First-principles data

AlNbO4 (P-4m2, no. 115) by GGA-PBE → cell volume (Z = 1) 60.26 Å³
Hf2PdGe2 (I4/mmm, no. 139) by r²SCAN → unit-cell volume 187.9 Å³, number of atoms in the cell 10
HfNbSi (Ima2, no. 46) by PET-MAD-S 1.6 (machine-learned potential) → cell volume V 208.4 Å³, number of atoms in the cell 12
TiWAlC (P-6m2) by PET-OMAD-S (machine-learned potential) → unit cell volume (8 atoms) 105.3 Å³
CaMnFeGe2 (Cmme, no. 67) by r²SCAN → cell volume (Z = 4) 365.8 Å³, volume per atom 18.29 Å³
LuCuSi (P63/mmc, no. 194) by r²SCAN → volume of the unit cell (Z = 4) 209.8 Å³
ZrPtS3Te (P3m1, no. 156) by HSE06+D3(BJ) → volume of the conventional unit cell 128.0 Å³, number of atoms in the cell 6, volume per atom 21.33 Å³
AuAlGeSe4 (Pccm, no. 49) by r²SCAN → cell volume (14 atoms) 392.0 Å³
LiMnSi2O6 (Cmc21, no. 36) by r2SCAN+U+rVV10 → unit cell volume 433.6 Å³, number of formula units Z 4, volume per atom 10.84 Å³
Rh3Pd2Ga3 (Immm, no. 71) by r²SCAN → cell volume (16 atoms) 223.7 Å³
rock-salt InN (Fm-3m) by vdW-DF2 → unit-cell volume 112.7 Å³, number of atoms in the cell 8
InGa3Se4 (P3m1) by r2SCAN+D3(BJ) → volume of the unit cell 205.0 Å³, number of atoms in the cell 8
Cd2ZnN2 (I4/mmm, no. 139) by MACE-MPA-0 (machine-learned potential) → conventional cell volume 149.5 Å³, number of formula units Z 2
Cs2SnBr4I2 (I4/mmm) by GGA-PBEsol → cell volume V (18 atoms) 682.1 Å³
RhPdIn2 (Fm-3m, no. 225) by PET-OMat-S (machine-learned potential) → conventional cell volume (16 atoms) 280.5 Å³
Zn4S3Se (P3m1, no. 156) by GGA-PBEsol → cell volume V (8 atoms) 160.1 Å³
FeZnO2 (C2/m, no. 12) by GGA-PBEsol (remark: not the ground state) → unit cell volume (Z = 2) 77.79 Å³
Ga3P2As (I-4m2, no. 119) by GGA-PBE → cell volume (12 atoms) 260.9 Å³, volume per atom 21.74 Å³
Cu7Al (I4/mmm, no. 139) by HSE12 → unit cell volume 195.6 Å³, number of atoms in the cell 16
Co3IrPt2 (P4/mmm, no. 123) by r²SCAN → cell volume (Z = 2) 159.5 Å³
hexagonal diamond Si by GGA-PBE → conventional cell volume 81.70 Å³, number of atoms in the cell 4
WRh3Al2 (P4/mmm) by LDA → unit cell volume (6 atoms) 79.78 Å³, volume per atom 13.30 Å³
rock-salt HfN (Fm-3m) by vdW-DF-cx → unit-cell volume 92.52 Å³, number of formula units Z 4
orthorhombic GeS2 by r2SCAN+rVV10 → unit cell volume (72 atoms) 1824 Å³